DFT results

Calculations on LiMnP3O9 in P212121, #19 with r2SCAN+U yield an electron density of states mass of 0.52 m_e, an effective density of conduction states at 300 K of 9.5e+18 per cm³, a distance to the next conduction band of its spin of 0.66 eV, a hole mass of 31 m_e, a hole density of states mass of 14 m_e and an effective density of valence states at 300 K of 1.3e+21 per cm³. Calculations on the calcium scandium oxide Ca2Sc2O5 in P4/mmm, #123 with SCAN+rVV10 yield a computed smallest direct gap of 2.704 eV. With r2SCAN+rVV10, we obtain for the potassium copper sulfide KCuS in Pnma, #62 (at T = 300 K) a frequency below which heat is carried (50%) of 34 cm-1 and a frequency below which heat is carried (90%) of 81 cm-1. Calculations on holes in gamma-anhydrous calcium sulfate in P6222, #180 with HSE06 + SOC yield a highest power factor over relaxation time (300 K) of 6.4 ×10¹⁰ W/(m K² s), a highest power factor over relaxation time (600 K) of 9.7 ×10¹⁰ W/(m K² s) and a highest power factor over relaxation time (900 K) of 11 ×10¹⁰ W/(m K² s). With r2SCAN+rVV10 shifted to the HSE06 gap, we obtain for In3(BF4)F2 in Cmcm a refractive index at long wavelengths of 1.96, an electronic permittivity of 3.85, a refractive index at 589 nm of 2.12, a birefringence at long wavelengths of 0.287, a birefringence at 589 nm of 0.445 and a Abbe number of 7.0. Calculations on intermetallic MgTiCu4In2 in P4/mmm, #123 with r²SCAN yield a states at the Fermi level of 0.20 per eV per atom. With r2SCAN+rVV10, we obtain for the barium silver telluride Ba2AgTe in Cmcm, #63 a unscreened plasma energy of free electrons of 2.37 eV, a least unscreened plasma energy over polarisations of 0.82 eV, a lowest plasmon of 10.06 eV, a sunlight absorbed by an opaque piece of 68 %, a daylight through a 10 nm film of 67 % and a width of hyperbolic range of 0.25 eV. With r²SCAN, we obtain for Ba2CuAgAu6 in C2/m a states at the Fermi level per eV per atom of its element (Ba 5d) of 0.41, a states at the Fermi level per eV per atom of its element (Cu 3d) of 0.095, a states at the Fermi level per eV per atom of its element (Ag 4d) of 0.038 and a states at the Fermi level per eV per atom of its element (Au 5d) of 0.060. Calculations on intermetallic VCo3Ga2 in P4/mmm, #123 with MS2 yield a density of states within about 0.2 eV of the Fermi level of 0.598 states/eV per atom. With r²SCAN, we obtain for monazite-type strontium selenate an electron Frohlich coupling of 3.23, an electron polaron binding of 139 meV, an electron polaron mass of 1.1 m_e and a mean longitudinal polar phonon of 41 meV. Calculations on the scandium silver selenide Sc2AgSe in Cmcm, #63 with r²SCAN yield a plasma frequency of 3.18 eV, a rms Fermi velocity of 3.94 ×10⁵ m/s, a resistivity times mean free path of 19.8 ×10⁻¹⁶ Ω m², a lowest plasma frequency of 1.88 eV, a highest plasma frequency of 3.87 eV and a resistivity times mean free path along best axis of 13.8 ×10⁻¹⁶ Ω m². With r²SCAN, we obtain for Ba2Pt4In3Sb in P-4m2 a plasma frequency of 3.75 eV, a rms Fermi velocity of 6.03 ×10⁵ m/s, a resistivity times mean free path of 22.0 ×10⁻¹⁶ Ω m², a lowest plasma frequency of 2.01 eV, a highest plasma frequency of 4.37 eV and a resistivity times mean free path along best axis of 16.3 ×10⁻¹⁶ Ω m². With HSE, we obtain for the hafnium zirconium tantalum nitride Hf3Zr3TaN8 in R-3m, #166 a density of states within about 0.4 eV of the Fermi level of 0.232 states/eV per atom. Calculations on intermetallic Ta3Mn in Immm, #71 with r²SCAN yield a permittivity at 633 nm (ε1) of -1.0 and a permittivity at 633 nm (ε2) of 31. Calculations on In3Al2P4Sb in R3m, #160 (+4.5% (0001) biaxial strain) with r²SCAN yield a strain normal to the (0001) plane of -2.244 %. Calculations on La6Ru2Ge in C2/c with r²SCAN yield a volume of 29.5 Å³/atom.